{"compound": "LiIr(SO4)2", "space_group": "C2/m, monoclinic", "method": "r2SCAN", "CBM effective mass [mₑ]": 1.60}
{"compound": "SrGa2B2O7", "space_group": "Cmcm, orthorhombic", "method": "r2SCAN", "CBM effective mass [mₑ]": 0.44}
{"compound": "ScGaO3", "space_group": "C2/c", "method": "PBEsol", "CBM effective mass [mₑ]": 0.48}
{"compound": "Cs2Cu2HfS4", "space_group": "C2/m, monoclinic", "method": "r2SCAN", "CBM effective mass [mₑ]": 0.56}
{"compound": "Li5Mn2Fe3O10", "space_group": "P-1, triclinic", "method": "r²SCAN+U", "CBM effective mass [mₑ]": 13.00}
{"compound": "CsMgAgSe2", "space_group": "Cmme, orthorhombic", "method": "r2SCAN", "CBM effective mass [mₑ]": 0.38}
{"compound": "Rb2KInI2Br2", "space_group": "P2/m", "method": "mTASK", "remark": "doubtful", "CBM effective mass [mₑ]": 0.80}
{"compound": "Sr4As2ClBr", "space_group": "P2/m", "method": "rev-vdW-DF2", "CBM effective mass [mₑ]": 0.24}
{"compound": "In2AlGaSe4", "space_group": "C2", "method": "vdW-DF2", "CBM effective mass [mₑ]": 0.38}
{"compound": "SrSn2Br6·5H2O", "space_group": "C2/c", "method": "r²SCAN+rVV10", "CBM effective mass [mₑ]": 1.80}
{"compound": "Na2ScO6Br", "space_group": "R-3", "method": "PBEsol", "remark": "doubtful: two programs disagree under PBEsol", "CBM effective mass [mₑ]": 1.01}
{"compound": "Mn(N2H5)2(SO4)2", "space_group": "P-1, triclinic", "method": "r²SCAN+U+rVV10", "CBM effective mass [mₑ]": 0.80}